{"formula": "tetragonal Sc3RhGa2", "sg": "P4/mmm, no. 123", "case": "(110) face, 9.3-Å-thick slab", "xc": "PBEsol+DMFT", "electronic heat capacity coefficient γ [mJ/(mol K²)]": 8.346}
{"formula": "tetragonal IrCoAl2", "sg": "P4/mmm, no. 123", "case": "+3% (001) biaxial strain", "xc": "PBEsol+DMFT", "electronic heat capacity coefficient γ [mJ/(mol K²)]": 7.896}
{"formula": "hexagonal V2AlN", "sg": "P63/mmc, no. 194", "xc": "PBEsol+DMFT", "electronic heat capacity coefficient γ [mJ/(mol K²)]": 7.104}
{"formula": "tetragonal Fe2ZnSi", "sg": "P4/mmm, no. 123", "case": "+1.5% [001] uniaxial strain", "xc": "PBEsol+DMFT", "electronic heat capacity coefficient γ [mJ/(mol K²)]": 27.796}